DFT results

When K2NaCo(NO2)6 in Fm-3 is calculated with r2SCAN+U, the heat capacity at constant volume (50 K) is 99 J/(mol K), the heat capacity at constant volume (100 K) is 211 J/(mol K), the heat capacity at constant volume (200 K) is 315 J/(mol K), the heat capacity at constant volume (298 K) is 367 J/(mol K), the heat capacity at constant volume (600 K) is 462 J/(mol K) and the heat capacity at constant volume (1000 K) is 508 J/(mol K). We ran r2SCAN meta-GGA on CaBi$_6$O$_4$(PO$_4$)$_4$ in P-1, triclinic and found that its heat capacity at constant volume (50 K) is 136 J/(mol K), its heat capacity at constant volume (100 K) is 282 J/(mol K), its heat capacity at constant volume (200 K) is 456 J/(mol K), its heat capacity at constant volume (298 K) is 558 J/(mol K), its heat capacity at constant volume (600 K) is 691 J/(mol K) and its heat capacity at constant volume (1000 K) is 741 J/(mol K).